DFT results

triclinic C13H18ClNO2 (space group P-1) was studied in r2SCAN+rVV10, where its electrons per atom (filled shells, N 2p) equals 4.0, its band centre from the valence band top (filled shells, N 2p) equals -6.75 eV, its electrons per atom (filled shells, Cl 3p) equals 5.1 and its band centre from the valence band top (filled shells, Cl 3p) equals -3.24 eV.

tetragonal Zr5Fe2Pd (space group I4/mcm) was studied in DFT (r2SCAN), where its electrons per atom (filled shells, Zr 4d) equals 3.1, its band centre from the Fermi level (filled shells, Zr 4d) equals -1.82 eV, its electrons per atom (filled shells, Fe 3d) equals 6.8, its band centre from the Fermi level (filled shells, Fe 3d) equals -2.11 eV, its electrons per atom (filled shells, Pd 4d) equals 9.2 and its band centre from the Fermi level (filled shells, Pd 4d) equals -3.68 eV.

Within r2SCAN+rVV10, orthorhombic Ba2HgBi2 (space group Cmc2_1) is found to have an electrons per atom (filled shells, Ba 5p) of 6.0, a band centre from the Fermi level (filled shells, Ba 5p) of -13.87 eV, an electrons per atom (filled shells, Hg 5d) of 10, a band centre from the Fermi level (filled shells, Hg 5d) of -7.24 eV, an electrons per atom (filled shells, Bi 6s) of 1.9 and a band centre from the Fermi level (filled shells, Bi 6s) of -10.39 eV.

tetragonal Y2MnGa8 (space group P4/mmm) was studied in DFT (r2SCAN), where its electrons per atom (filled shells, Ga 4p) equals 2.0 and its band centre from the Fermi level (filled shells, Ga 4p) equals -3.28 eV.

LiPb2InBr6 (space group R3) was studied in r2SCAN+rVV10, where its electrons per atom (filled shells, Br 4p) equals 5.4 and its band centre from the valence band top (filled shells, Br 4p) equals -2.39 eV.

Within r2SCAN+rVV10, C12H12O2S (space group P1) is found to have an electrons per atom (filled shells, C 2p) of 2.8, a band centre from the valence band top (filled shells, C 2p) of -5.22 eV, an electrons per atom (filled shells, H 1s) of 0.7, a band centre from the valence band top (filled shells, H 1s) of -5.83 eV, an electrons per atom (filled shells, O 2p) of 4.4 and a band centre from the valence band top (filled shells, O 2p) of -4.25 eV.

monoclinic Pt2Te3S (space group C2/m) was studied in r2SCAN+rVV10, where its electrons per atom (filled shells, Pt 5d) equals 8.7, its band centre from the Fermi level (filled shells, Pt 5d) equals -4.34 eV, its electrons per atom (filled shells, Te 5s) equals 1.9, its band centre from the Fermi level (filled shells, Te 5s) equals -11.83 eV, its electrons per atom (filled shells, Te 5p) equals 4.1 and its band centre from the Fermi level (filled shells, Te 5p) equals -3.56 eV.

Within DFT (r2SCAN), orthorhombic LaMgGa (space group Pnma) is found to have an electrons per atom (filled shells, Ga 4p) of 2.9 and a band centre from the Fermi level (filled shells, Ga 4p) of -1.56 eV.

monoclinic La4Ir8P7 (space group P2_1/m) was studied in DFT (r2SCAN), where its electrons per atom (filled shells, La 5d) equals 2.3, its band centre from the Fermi level (filled shells, La 5d) equals -3.25 eV, its electrons per atom (filled shells, La 4f) equals 0.2, its band centre from the Fermi level (filled shells, La 4f) equals -2.26 eV, its electrons per atom (filled shells, Ir 5d) equals 7.9 and its band centre from the Fermi level (filled shells, Ir 5d) equals -3.51 eV.

Within r2SCAN+rVV10, C5H5NO5S (space group P212121) is found to have an electrons per atom (filled shells, N 2p) of 3.5, a band centre from the valence band top (filled shells, N 2p) of -3.40 eV, an electrons per atom (filled shells, S 3p) of 1.3 and a band centre from the valence band top (filled shells, S 3p) of -6.45 eV.

cubic K2TlRhF6 (space group Fm-3m) was studied in DFT (r2SCAN), where its electrons per atom (filled shells, K 3p) equals 6.0, its band centre from the valence band top (filled shells, K 3p) equals -13.32 eV, its electrons per atom (filled shells, Tl 6s) equals 1.8, its band centre from the valence band top (filled shells, Tl 6s) equals -2.77 eV, its electrons per atom (filled shells, Tl 6p) equals 0.4 and its band centre from the valence band top (filled shells, Tl 6p) equals -4.92 eV.

Within r2SCAN+rVV10, orthorhombic Ba3PbTe4 (space group Pmmm) is found to have an electrons per atom (filled shells, Ba 5p) of 6.0, a band centre from the valence band top (filled shells, Ba 5p) of -12.47 eV, an electrons per atom (filled shells, Pb 6s) of 2.0, a band centre from the valence band top (filled shells, Pb 6s) of -7.20 eV, an electrons per atom (filled shells, Pb 6p) of 1.7 and an electrons per atom (filled shells, Te 5s) of 1.8.

Within DFT (r2SCAN), monoclinic Na2SrOsO6 (space group P2_1/c) is found to have an electrons per atom (filled shells, Os 5d) of 4.6, a band centre from the valence band top (filled shells, Os 5d) of -5.43 eV, an electrons per atom (filled shells, O 2p) of 4.9 and a band centre from the valence band top (filled shells, O 2p) of -1.92 eV.

orthorhombic Hf3Rh2PdGaAl2 (space group Amm2) was studied in DFT (r2SCAN), where its electrons per atom (filled shells, Ga 4s) equals 1.1, its band centre from the Fermi level (filled shells, Ga 4s) equals -7.00 eV, its electrons per atom (filled shells, Ga 4p) equals 2.4, its band centre from the Fermi level (filled shells, Ga 4p) equals -2.99 eV, its electrons per atom (filled shells, Al 3p) equals 2.3 and its band centre from the Fermi level (filled shells, Al 3p) equals -3.01 eV.

SrZnGaGe2 (space group I-4m2) was studied in DFT (r2SCAN), where its electrons per atom (filled shells, Zn 3d) equals 10, its band centre from the Fermi level (filled shells, Zn 3d) equals -7.94 eV, its electrons per atom (filled shells, Ga 4s) equals 1.3, its band centre from the Fermi level (filled shells, Ga 4s) equals -6.59 eV, its electrons per atom (filled shells, Ga 4p) equals 2.2 and its band centre from the Fermi level (filled shells, Ga 4p) equals -4.49 eV.

tetragonal CaMg4Ge2 (space group P4_2/mnm) was studied in DFT (r2SCAN), where its electrons per atom (filled shells, Ge 4s) equals 1.8, its band centre from the Fermi level (filled shells, Ge 4s) equals -8.60 eV, its electrons per atom (filled shells, Ge 4p) equals 4.4 and its band centre from the Fermi level (filled shells, Ge 4p) equals -2.48 eV.

rhombohedral YSc2N (space group R-3m) was studied in DFT (r2SCAN), where its electrons per atom (filled shells, Y 4d) equals 2.3, its band centre from the Fermi level (filled shells, Y 4d) equals -0.91 eV, its electrons per atom (filled shells, Sc 3d) equals 1.6, its band centre from the Fermi level (filled shells, Sc 3d) equals -2.05 eV, its electrons per atom (filled shells, N 2p) equals 4.2 and its band centre from the Fermi level (filled shells, N 2p) equals -4.11 eV.

NaCaVO4 (space group Cmcm) was studied in DFT (r2SCAN), where its electrons per atom (filled shells, V 3d) equals 3.0, its band centre from the valence band top (filled shells, V 3d) equals -2.76 eV, its electrons per atom (filled shells, O 2p) equals 5.0 and its band centre from the valence band top (filled shells, O 2p) equals -1.65 eV.

Within DFT (r2SCAN), tetragonal CaRuIrP2 (space group I-4m2) is found to have an electrons per atom (filled shells, Ru 4d) of 7.5, a band centre from the Fermi level (filled shells, Ru 4d) of -3.33 eV, an electrons per atom (filled shells, Ir 5d) of 8.0, a band centre from the Fermi level (filled shells, Ir 5d) of -4.19 eV, an electrons per atom (filled shells, P 3p) of 3.6 and a band centre from the Fermi level (filled shells, P 3p) of -5.71 eV.

Within r2SCAN+U, Bi4CoFe3O12 (space group P1) is found to have an electrons per atom (filled shells, Fe 3d) of 5.7, a band centre from the valence band top (filled shells, Fe 3d) of -5.25 eV, an electrons per atom (filled shells, O 2p) of 5.1 and a band centre from the valence band top (filled shells, O 2p) of -2.64 eV.

hexagonal BaAl (space group P6_3/mmc) was studied in r2SCAN+rVV10, where its electrons per atom (filled shells, Ba 5p) equals 6.0, its band centre from the Fermi level (filled shells, Ba 5p) equals -14.26 eV, its electrons per atom (filled shells, Al 3p) equals 2.8 and its band centre from the Fermi level (filled shells, Al 3p) equals -1.78 eV.

BaTm2CoO5 (space group Pnma) was studied in r2SCAN+U, where its electrons per atom (filled shells, O 2p) equals 5.1 and its band centre from the valence band top (filled shells, O 2p) equals -2.54 eV.

Within DFT (r2SCAN), monoclinic Sr3WN4 (space group C2/c) is found to have an electrons per atom (filled shells, W 5d) of 3.6, a band centre from the valence band top (filled shells, W 5d) of -2.97 eV, an electrons per atom (filled shells, N 2p) of 4.4 and a band centre from the valence band top (filled shells, N 2p) of -1.57 eV.

Within DFT (r2SCAN), tetragonal CaY5Al4 (space group P4/mmm) is found to have an electrons per atom (filled shells, Y 4d) of 2.2, a band centre from the Fermi level (filled shells, Y 4d) of -1.82 eV, an electrons per atom (filled shells, Al 3p) of 2.2 and a band centre from the Fermi level (filled shells, Al 3p) of -2.19 eV.